## C<sub>22</sub>H<sub>30</sub>N<sub>4</sub>O<sub>12</sub>Zn<sub>3</sub> [P-1]
r2SCAN+rVV10 results
nearest neighbours (H–C): 1.08 Å
nearest neighbours (C–O): 1.23 Å
nearest neighbours (N–C): 1.34 Å
nearest neighbours (Zn–O): 1.94 Å

## Fr<sub>2</sub>CuNbS<sub>4</sub> [Fddd]
r2SCAN+rVV10 results
nearest neighbours (Nb–S): 2.29 Å
nearest neighbours (Cu–S): 2.32 Å
nearest neighbours (Fr–S): 3.63 Å

## Tl<sub>3</sub>CoBr<sub>6</sub> [Cmc2<sub>1</sub>]
r2SCAN+U+rVV10 results
nearest neighbours (Co–Br): 2.40 Å
nearest neighbours (Tl–Br): 2.98 Å

## InAsTe3 [P21/m]
r2SCAN+rVV10 results
nearest neighbours (As–Te): 2.70 Å
nearest neighbours (In–Te): 2.94 Å

## Nb<sub>3</sub>P<sub>6</sub>TeO<sub>24</sub> [R3]
r2SCAN meta-GGA results
nearest neighbours (P–O): 1.51 Å
nearest neighbours (Nb–O): 1.94 Å
nearest neighbours (Te–O): 2.07 Å

## LaMn<sub>2</sub>C<sub>3</sub> [Cmcm]
r2SCAN meta-GGA results
nearest neighbours (C–C): 1.41 Å
nearest neighbours (Mn–C): 1.92 Å
nearest neighbours (La–C): 2.86 Å

## La<sub>2</sub>BeSb<sub>4</sub> [P-4m2]
r2SCAN+rVV10 results
nearest neighbours (Be–Sb): 2.53 Å
nearest neighbours (Sb–Sb): 3.08 Å
nearest neighbours (La–Be): 3.24 Å

## CsHgI [P-3m1]
r2SCAN+rVV10 results
nearest neighbours (Hg–Hg): 3.29 Å
nearest neighbours (Cs–I): 3.74 Å

## Ca<sub>2</sub>Pd<sub>3</sub>ZnSi<sub>4</sub> [P-4m2]
r2SCAN meta-GGA results
nearest neighbours (Pd–Si): 2.42 Å
nearest neighbours (Zn–Si): 2.49 Å
nearest neighbours (Ca–Si): 3.15 Å

## C<sub>12</sub>H<sub>12</sub>CoN<sub>2</sub>O<sub>6</sub>V<sub>2</sub> [P-1]
r2SCAN+rVV10 results
nearest neighbours (H–C): 1.08 Å
nearest neighbours (N–C): 1.34 Å
nearest neighbours (C–C): 1.38 Å
nearest neighbours (V–O): 1.61 Å
nearest neighbours (Co–O): 1.93 Å

## rocksalt BaTe [Fm-3m]
r2SCAN+rVV10 results
nearest neighbours (Ba–Te): 3.51 Å

## Zn<sub>2</sub>NpO<sub>2</sub>(PO<sub>4</sub>)<sub>2</sub> [C2/m]
r2SCAN+U results
nearest neighbours (P–O): 1.53 Å
nearest neighbours (Np–O): 1.84 Å
nearest neighbours (Zn–O): 2.03 Å

## TmLuCu<sub>2</sub>O<sub>2</sub>Se<sub>2</sub> [P4mm]
r2SCAN meta-GGA results
nearest neighbours (Lu–O): 2.19 Å
nearest neighbours (Tm–O): 2.19 Å
nearest neighbours (Cu–Se): 2.50 Å

## Y2Cu5Zn12 [R-3m]
r2SCAN meta-GGA results
nearest neighbours (Cu–Zn): 2.50 Å
nearest neighbours (Cu–Cu): 2.56 Å
nearest neighbours (Y–Cu): 3.02 Å

## AgAuSe4 [P2/c]
r2SCAN meta-GGA results
nearest neighbours (Se–Se): 2.38 Å
nearest neighbours (Au–Se): 2.51 Å
nearest neighbours (Ag–Se): 2.63 Å

## PaOsPO [P4/nmm]
r2SCAN meta-GGA results
nearest neighbours (Os–P): 2.34 Å
nearest neighbours (Pa–O): 2.37 Å